Formula, Theory, Remark, TO phonon frequency at Γ [cm⁻¹]
hübnerite (manganese tungstate), r2SCAN+D3, D3 may have made this false; the highest polar mode's, 833